DFT results

tetragonal TiGe3 in I4/mmm; PET-OMAD-S (machine-learned potential); lowest optical phonon at the zone centre (negative if imaginary) 47.65 cm⁻¹
rhombohedral Ba3Lu4O9 in R3, uniaxial strain ∥ [1-100]: +0.75%; GGA-PBEsol; lowest optical phonon at the zone centre (negative if imaginary) 32.24 cm⁻¹; mean electronic relative permittivity 4.398; long-wavelength refractive index (mean over directions) 2.097
cubic LiScAuIn in F-43m; GGA-PBEsol; lowest optical phonon at the zone centre (negative if imaginary) 132.7 cm⁻¹; birefringence (extraordinary less ordinary index) 0.000
MoI6 in R-3, at 8 GPa; DFT-LDA; lowest optical phonon at the zone centre (negative if imaginary) 66.38 cm⁻¹
ZrGeSb in P4/nmm; GGA-PBEsol; lowest optical phonon at the zone centre (negative if imaginary) 100.8 cm⁻¹
monoclinic Au2AgNiIn2 in C2, ε_biax = +1% in the (010) plane; GGA-PBEsol; lowest optical phonon at the zone centre (negative if imaginary) 31.49 cm⁻¹
tetragonal SiGe9 in I-4m2, uniaxial strain ∥ [110]: -1.6%; GGA-PBEsol; lowest optical phonon at the zone centre (negative if imaginary) 60.74 cm⁻¹
trigonal InAl2N3 in P3m1, uniaxial strain ∥ [0001]: +1%; GGA-PBEsol; lowest optical phonon at the zone centre (negative if imaginary) 106.0 cm⁻¹; mean lattice thermal conductivity at 300 K 75.91 W/(m K); lattice thermal conductivity across the c axis at 300 K 93.91 W/(m K); lattice thermal conductivity along the c axis at 300 K 39.91 W/(m K); mean lattice thermal conductivity at 300 K with a single isotope of each element 76.34 W/(m K)
orthorhombic CdHg2Zn3Te6 in Pmm2; PET-OMat-S+D3(BJ) (machine-learned potential); lowest optical phonon at the zone centre (negative if imaginary) 18.69 cm⁻¹; mean lattice thermal conductivity at 300 K 1.222 W/(m K); mean lattice thermal conductivity at 300 K with a single isotope of each element 1.236 W/(m K)
cubic IrPdCuGa in F-43m; GGA-PBEsol; lowest optical phonon at the zone centre (negative if imaginary) 147.5 cm⁻¹
tetragonal CdSiN2 in I-42d, P = 10 GPa; r²SCAN; lowest optical phonon at the zone centre (negative if imaginary) 133.5 cm⁻¹; mean electronic relative permittivity 5.229; long-wavelength refractive index (mean over directions) 2.287; birefringence (extraordinary less ordinary index) -0.060
trigonal MgAu2ZnAl in P3m1; SevenNet-0 (machine-learned potential); lowest optical phonon at the zone centre (negative if imaginary) 45.83 cm⁻¹